MgTiO3 (magnesium titanate) in Cmcm, No. 63 by DFT-r2SCAN => conventional cell volume 193.0 Å³, number of atoms in the cell 20
NaFeMo2O8 (sodium iron double molybdate) in C2/c, No. 15 by r2SCAN+U => cell volume V (48 atoms) 709.0 Å³